Computed values

PBEsol predicts that hexagonal TeZn (space group P6$_3$mc, no. 186) has a unit cell volume (4 atoms) of 111.8 Å³.
r2SCAN+rVV10 gives rhombohedral NiO$_6$Y$_2$Zn (space group R-3, no. 148) a unit-cell volume (hexagonal axes) of 317.4 Å³, a number of formula units Z of 3 and a volume per atom of 10.58 Å³.